DFT results

According to hybrid DFT (HSE06), an yttrium–yttrium defect pair (Y_Zr–Y_Zr) in ordered Hf₀.₅Zr₀.₅O₂ (Pc, monoclinic) (compositionally ordered alloy) has a transition level above valence band (0/-2) of 1.04 eV and a transition level below conduction band (0/-2) of 4.54 eV. At the DFT (r2SCAN) level, Hf₂Ir₃Al (P6₃/mmc, hexagonal) shows a unscreened plasma energy of free electrons of 3.79 eV, a least unscreened plasma energy over polarisations of 3.35 eV, a lowest plasmon of 19.90 eV, a plasmonic quality −ε1/ε2 at 633 nm of 0.08, a sunlight absorbed by an opaque piece of 42 % and a daylight through a 10 nm film of 22 %. According to DFT (r2SCAN), BiSnIrO₆ (P-31c, trigonal) has a mean spins with what they induce (Ir) of 1.97 μB. According to DFT (r2SCAN), CsAgC2 (P42/mmc) has a field gradient Vzz (C) of -4.80 ×10²¹ V/m² and a field gradient's asymmetry (C) of 0.02. According to DFT (r2SCAN), Co₇Ni (Fm-3m, cubic) has a shear modulus of 92 GPa and a Young's modulus of 240 GPa. According to DFT (r2SCAN), Y6O8(O2) (P21/m) has a net magnetic moment of 0.0 μB/atom. According to DFT (r2SCAN), NpNi₂Si₂ (I4/mmm, tetragonal) (remark: doubtful: the cell isn't fully relaxed) has a formation energy of -0.7 eV/atom. At the hybrid DFT (HSE06) level, NaBi₂PaS₆ (R3, rhombohedral) shows a calculated least direct gap of 2.53 eV, a calculated band gap with spin-orbit coupling of 1.48 eV and a calculated least direct gap with spin-orbit coupling of 1.55 eV. According to DFT (r2SCAN), BaCuIn₂Ge (I4mm, tetragonal) has a reflectance (450 nm) of 59 %, a reflectance (550 nm) of 57 %, a reflectance (633 nm) of 55 % and a reflectance (650 nm) of 55 %. At the DFT (r2SCAN) level, Zr4PtSi (P4/mcc) shows an elastic constant (C11) of 202 GPa, an elastic constant (C12) of 122 GPa, an elastic constant (C13) of 89.5 GPa, an elastic constant (C33) of 228 GPa, an elastic constant (C44) of 53.5 GPa and an elastic constant (C66) of 33.3 GPa. At the DFT (r2SCAN) level, ZrTiSi4 (Amm2) shows a shear modulus of 107 GPa, a Young's modulus of 253 GPa, a Poisson ratio of 0.18, a density of 4.49 g/cm³, a hydrostatic bulk modulus of 130 GPa and a universal anisotropy index of 0.30. At the DFT (r2SCAN) level, NbO-type MoN shows a reflectance (450 nm) of 56 %, a reflectance (550 nm) of 49 %, a reflectance (633 nm) of 59 % and a reflectance (650 nm) of 61 %.